HSE06 gives Co$_2$WAl$_2$ intermetallic in I4/mmm (remark: another spin order may be lower) a magnetic moment of 3.98 μB per formula unit.
optB86b-vdW predicts that KCoF$_3$ (potassium cobalt fluoride) in P4/mmm has a total magnetic moment per formula unit of 0.00 μB.
PBEsol gives Hf$_3$SiN$_2$ in P6$_3$/mmc a magnetic moment per formula unit of 0.00 μB.
r²SCAN+rVV10 gives Cs2AuH2 in P4/mnc (remark: the magnetic order is undecided) a total spin moment of 0.41 μB per formula unit.
HSE06 gives chromium silver telluride (CrAgTe$_4$) in P2/m a net moment of 0.00 μB/formula unit.
AM05 predicts that cobalt ruthenium palladium silicide (Co$_3$RuPd$_4$Si$_4$) in I-42m (remark: another spin order may be lower) has a net moment of 1.93 μB/formula unit.
r²SCAN+rVV10 gives Cs2MoO2F4 in I4/mmm a magnetic moment of 0.00 μB per formula unit.
r²SCAN gives gold scandium tungsten nitride (AuScW$_2$N$_4$) in R-3m a total spin moment of 0.00 μB per formula unit.
r²SCAN+rVV10 predicts that Y4AgSe3 in Cmmm has a net magnetic moment of 0.00 μB/formula unit.
r²SCAN+rVV10 predicts that sodium yttrium neptunium selenide (Na$_3$YNp$_2$Se$_6$) in C2/m has a total magnetic moment per formula unit of 8.00 μB.
r²SCAN+rVV10 gives CoFe$_4$ intermetallic in Fmmm a net magnetic moment of 12.16 μB/formula unit.
r²SCAN predicts that lithium iron sulfide (LiFeS$_2$) in P-3m1 (remark: another spin order may be lower) has a magnetic moment per formula unit of 1.0 μB.